DFT results

According to mBEEF, KOsF6 (potassium hexafluoroosmate(V)) in R-3m (remark: another spin order may be lower) has a total spin moment per formula unit of 3.00 μB.

At the r²SCAN level, MnPtSi in P-6m2 shows a magnetic moment per formula unit of 3.7 μB.

According to r²SCAN, YHf4N6 in Cmcm has a magnetic moment per formula unit of 0.00 μB.

According to r²SCAN, Zr10Rh9Bi10 in C222 has a magnetic moment of 0.00 μB/formula unit.

According to r2SCAN+rVV10, MnFeCo3Pd3 in Pmmm (remark: another spin order may be lower) has a magnetic moment of 13.03 μB/formula unit.

At the HISS level, Ir8Rh2Co in C2/m (remark: other calculations of this phase find no net moment) shows a net moment of 3.14 μB/formula unit.

At the r²SCAN level, LiSi2N3 in Cmc21 shows a total magnetic moment of 0.00 μB/formula unit.

At the HSE06+D3 level, Cs2AgF4 in Cmce shows a total magnetic moment of 1.00 μB per formula unit.